- Cs5AsS4Cl2 (Amm2): r2SCAN r2SCAN band gap without spin-orbit coupling 2.60 eV
- Ba₂SrCaSb₂O (#71): r2SCAN r2SCAN band gap without spin-orbit coupling 0.68 eV
- LaGaOSe₂ (#29): r2SCAN r2SCAN band gap without spin-orbit coupling 2.07 eV
- Mg₃Si₆As₈ (#212): r2SCAN r2SCAN band gap without spin-orbit coupling 2.01 eV
- RbK₂Bi (#225): r2SCAN r2SCAN band gap without spin-orbit coupling 0.87 eV
- SrIn₂As₂ (#10): r2SCAN r2SCAN band gap without spin-orbit coupling 0.69 eV
- Cs3BiF6 (P21/c): r2SCAN r2SCAN band gap without spin-orbit coupling 5.44 eV
- (H3O)F (Pnma): r2SCAN r2SCAN band gap without spin-orbit coupling 7.72 eV
- RbNaSeO₃ (#164): r2SCAN r2SCAN band gap without spin-orbit coupling 4.63 eV
- AgScHfS₄ (#74): r2SCAN r2SCAN band gap without spin-orbit coupling 0.97 eV
- Ba6Nb2O11 (P1): r2SCAN r2SCAN band gap without spin-orbit coupling 3.91 eV
- In₂TeSe₄ (#87): r2SCAN r2SCAN band gap without spin-orbit coupling 1.64 eV
- NaScB₁₄ (#74): r2SCAN r2SCAN band gap without spin-orbit coupling 0.64 eV
- Cs₄BrCl₃ (#221): r2SCAN r2SCAN band gap without spin-orbit coupling 5.27 eV
- Hg₂MoO₃(SeO₃) (#57): r2SCAN r2SCAN band gap without spin-orbit coupling 2.36 eV
- chalcopyrite BeSiAs₂: r2SCAN r2SCAN band gap without spin-orbit coupling 1.32 eV